Q: What does SevenNet-l3i5 (machine-learned potential) give for Ga<sub>4</sub>As<sub>3</sub>Bi (P-4m2)?
A: The unit cell volume is 208.1 Å³ and the number of formula units Z is 1.

Task: estimate the PET-OMat-S+D3(BJ) (machine-learned potential) result for InGa<sub>2</sub>As<sub>3</sub> (P6<sub>3</sub>mc).
Answer: volume of the unit cell 298.0 Å³, number of atoms in the cell 12 and volume per atom 24.84 Å³

Task: estimate the SevenNet-l3i5 (machine-learned potential) result for In4NP3 (R3m).
Answer: cell volume V (hexagonal axes) 560.8 Å³ and number of formula units Z 3

Q: What does MACE-MPA-0 (machine-learned potential) give for Hf<sub>3</sub>AuCu<sub>2</sub>Zn<sub>3</sub> (P-62m) (remark: doubtful: it relaxed to a cell whose proportions differ from the given one's by over 8%)?
A: The unit cell volume is 150.9 Å³ and the number of atoms in the cell is 9.

Q: What does r²SCAN give for TiMoCo<sub>3</sub>Ga<sub>3</sub> (P-4m2)?
A: The volume of the conventional unit cell is 103.1 Å³, the number of atoms in the cell is 8 and the volume per atom is 12.88 Å³.

Q: What does LDA give for GeSn<sub>2</sub>C<sub>2</sub> (Imm2)?
A: The unit cell volume is 338.5 Å³ and the number of formula units Z is 4.

Q: What does r²SCAN give for Ta<sub>4</sub>VFe (C2/m) (remark: doubtful)?
A: The unit-cell volume is 192.1 Å³ and the number of formula units Z is 2.

Q: What does r²SCAN give for NbPd<sub>2</sub> (Immm)?
A: The unit cell volume is 93.65 Å³, the number of atoms in the cell is 6 and the volume per atom is 15.61 Å³.

Task: estimate the PET-OMAD-S (machine-learned potential) result for Pt<sub>5</sub>Si<sub>3</sub> (Pbam).
Answer: conventional cell volume 237.4 Å³ and number of formula units Z 2

Q: What does r2SCAN+rVV10 give for LaNbS<sub>4</sub> (Pc)?
A: The conventional cell volume (24 atoms) is 490.6 Å³.

Q: What does r²SCAN give for K<sub>2</sub>NaLiSe<sub>2</sub> (P-4m2)?
A: The cell volume V is 160.9 Å³, the number of formula units Z is 1 and the volume per atom is 26.82 Å³.

Q: What does r²SCAN give for CaFeIrP<sub>2</sub> (I-4m2)?
A: The volume of the conventional unit cell (Z = 2) is 151.2 Å³ and the volume per atom is 15.12 Å³.

Task: estimate the r2SCAN+rVV10 result for BaReO3Cl3 (P21).
Answer: unit cell volume 348.8 Å³ and number of atoms in the cell 16

Q: What does r²SCAN give for calcite-type InBO<sub>3</sub> (R-3c)?
A: The unit-cell volume (hexagonal axes, 30 atoms) is 316.0 Å³ and the volume per atom is 10.53 Å³.

Task: estimate the r²SCAN result for Rb<sub>2</sub>AgCuF<sub>6</sub> (P4/mmm).
Answer: unit cell volume (10 atoms) 151.9 Å³

Q: What does GGA-PBEsol give for Al3NP2 (P3m1)?
A: The cell volume V is 101.0 Å³ and the number of formula units Z is 1.

Task: estimate the LDA result for BaZn<sub>2</sub>GaSn (I4mm).
Answer: unit cell volume (Z = 2) 219.8 Å³ and volume per atom 21.98 Å³

Q: What does HSE give for GaPN<sub>2</sub> (P2<sub>1</sub>)?
A: The unit cell volume (8 atoms) is 106.5 Å³.

Task: estimate the MACE-MPA-0 (machine-learned potential) result for Hf2RuTiO8 (Cmmm).
Answer: volume of the conventional unit cell (Z = 2) 284.7 Å³

Task: estimate the SevenNet-l3i5 (machine-learned potential) result for AuSbO<sub>2</sub> (P4mm).
Answer: unit-cell volume (Z = 1) 59.50 Å³

Q: What does HSE give for InNiF<sub>3</sub> (Pm-3m)?
A: The volume of the conventional unit cell (5 atoms) is 69.38 Å³ and the volume per atom is 13.88 Å³.

Task: estimate the HSE result for Rb<sub>2</sub>CuAuBr<sub>6</sub> (C2/m).
Answer: volume of the conventional unit cell (Z = 2) 709.2 Å³

Task: estimate the r2SCAN+rVV10 result for MoVTe<sub>4</sub> (P-3m1).
Answer: unit cell volume (12 atoms) 312.3 Å³ and volume per atom 26.03 Å³

Task: estimate the SevenNet-0 (machine-learned potential) result for In<sub>2</sub>Al<sub>2</sub>As<sub>3</sub>Sb (Fmm2).
Answer: volume of the unit cell 896.5 Å³ and number of formula units Z 4